{"formula": "Zn4BeO5", "sg": "I-4", "xc": "r²SCAN, averaged at 300 K", "mean hole mass [mₑ]": 2.02}